| Formula | Symmetry | Functional | Calculated electronic band gap [eV] |
|---|---|---|---|
| EuTi(PO<sub>4</sub>)<sub>2</sub> | C2 | HSE | 0.17 |
| Cs<sub>2</sub>RbLuCl<sub>6</sub> | Fm-3m | HSE | 6.46 |
| Cd<sub>2</sub>GeTe<sub>4</sub> | I-4 | HSE | 1.32 |
| LiCd<sub>2</sub>GaTe<sub>4</sub> | I-42m | r2SCAN+D3(BJ) | 1.82 |
| FeMo<sub>2</sub>Se<sub>4</sub> | P-1 | r²SCAN | 0.38 |
| Zr<sub>2</sub>Ag<sub>3</sub>In<sub>3</sub> | Pmmm | r²SCAN | 0.00 |
| BiIrI<sub>6</sub> | C2 | r2SCAN+rVV10 | 1.53 |
| Mn<sub>4</sub>Co<sub>8</sub>Ge<sub>3</sub>P | Pm-3m | r²SCAN | 0.00 |